First-principles data

When Sc4SnC2As (P-6m2) is calculated with r2SCAN meta-GGA, the states at the Fermi level is 0.20 per eV per atom.
We ran r2SCAN meta-GGA on orthorhombic La2PdGa3 (Fmmm) and found that its field gradient Vzz (Pd) is 19.1 ×10²¹ V/m², its field gradient's asymmetry (Pd) is 0.06, its quadrupole coupling size (Pd) is 304 MHz and its highest NQR line (Pd) is 91.1 MHz.
We ran r2SCAN meta-GGA on La3ZnSn3 (C2/m) and found that its states at the Fermi level is 0.61 per eV per atom.
When LiTlZrF6 (P312) (+3% biaxial strain in the (0001) plane) is calculated with DFT (PBEsol), the static dielectric constant is 10.9.
We ran r2SCAN meta-GGA on orthorhombic CuPtGaO4 (Imma) and found that its electron mass (along a) is 0.53 m_e, its electron mass (along c) is 0.62 m_e and its electron mass (along b) is 0.93 m_e.
When monoclinic Zr4Co2Zn5 (P2/m) is calculated with r2SCAN meta-GGA, the volume is 17.1 Å³/atom.
When monoclinic KHf2S4 (P2/m) is calculated with r2SCAN+rVV10, the field gradient Vzz (K) is -2.11 ×10²¹ V/m², the field gradient's asymmetry (K) is 0.81, the quadrupole coupling size (K) is 3.08 MHz and the highest NQR line (K) is 1.70 MHz.
We ran r2SCAN meta-GGA on orthorhombic ScZn3 (Cmcm) and found that its reflectance (450 nm) is 51 %, its reflectance (550 nm) is 58 %, its reflectance (633 nm) is 63 % and its reflectance (650 nm) is 63 %.
We ran DFT (PBEsol) on tetragonal LaNiNb2O7I (P4/mmm) and found that its density of states within about 0.4 eV of the Fermi level is 0.136 states/eV per atom.
When La6Zn23 (Fm-3m) is calculated with r2SCAN meta-GGA, the elastic constant (C11) is 117 GPa, the elastic constant (C12) is 40.5 GPa and the elastic constant (C44) is 36.0 GPa.
We ran r2SCAN meta-GGA on cubic K3Cd4F12 (Im-3) and found that its nearest neighbours (Cd–F) is 2.18 Å and its nearest neighbours (K–F) is 2.73 Å.
We ran HSE06 hybrid DFT on tetragonal ZnGa2ZrN4 (I-4) and found that its density is 5.851 g/cm³, its mean distance to the nearest neighbour is 1.983 Å, its lattice constant a is 4.686 Å, its lattice constant c is 9.103 Å and its mean distance from the Ga site to its 4 nearest neighbours is 1.956 Å.
We ran r2SCAN meta-GGA on orthorhombic Ti5WMn6 (Cmmm) and found that its site moments (W) is -0.48 μB.
When tetragonal Sr2NiPd3As4 (P-4m2) is calculated with r2SCAN meta-GGA, the mean Bader charge (Sr) is 1.43 e, the mean Bader charge (Ni) is 0.02 e, the mean Bader charge (Pd) is -0.42 e and the mean Bader charge (As) is -0.40 e.
We ran r2SCAN+rVV10 on monoclinic Na2C6O6S2Cl4·2H2O (P2_1/c) and found that its nearest neighbours (H–O) is 0.97 Å, its nearest neighbours (C–C) is 1.40 Å, its nearest neighbours (O–S) is 1.45 Å, its nearest neighbours (C–Cl) is 1.72 Å and its nearest neighbours (Na–O) is 2.30 Å.
When As on the Se site (As_Se) in triclinic diarsenic triselenide (P-1) (2i site at (0.23, 0.38, 0.24), under the growth conditions most favorable for the defect) is calculated with r2SCAN+rVV10 with HSE06 band edges, the formation energy with Fermi level in mid gap is 0.98 eV.
When KPuO2(CO3) (P63/mmc) is calculated with r2SCAN meta-GGA, the bulk modulus is 40 GPa.
When Rb3(SeO4)2 (C2) is calculated with r2SCAN meta-GGA, the energy above hull is 69 meV/atom, the cohesive energy is 3.59 eV/atom and the density is 3.82 g/cm³.
When cubic Zr6Pt7Al16 (Fm-3m) is calculated with r2SCAN meta-GGA, the mean Bader charge (Zr) is 1.19 e, the mean Bader charge (Pt) is -4.54 e and the mean Bader charge (Al) is 1.54 e.
When cubic Cs2NaRhCl6 (Fm-3m) is calculated with r2SCAN+rVV10, the mean Bader charge (Cs) is 0.87 e, the mean Bader charge (Na) is 0.89 e, the mean Bader charge (Rh) is 1.05 e and the mean Bader charge (Cl) is -0.61 e.
When hexagonal Zn4W4Mo3N14 (P-6m2) is calculated with HSE06 hybrid DFT, the computed least direct gap is 1.69 eV.
When trigonal K3HgZn2F9 (P-3m1) is calculated with r2SCAN meta-GGA, the nearest neighbours (Zn–F) is 2.00 Å, the nearest neighbours (Hg–F) is 2.26 Å and the nearest neighbours (K–F) is 2.91 Å.
When the Si–vacancy complex (Si_Zr–V_Zr) in monoclinic zirconium(IV) oxide (P2_1/c) is calculated with r2SCAN meta-GGA (remark: Si_Zr–v_Zr(-4) may not be converged; v_Zr can rearrange into a lower defect), the binding energy (positive if they attract) (Si_Zr(0) + v_Zr(-4) → Si_Zr–v_Zr(-4)) is 2.08 eV.
We ran r2SCAN+rVV10 on triclinic C18H18N8Pd (P-1) and found that its distance to the next valence band is 0.22 eV.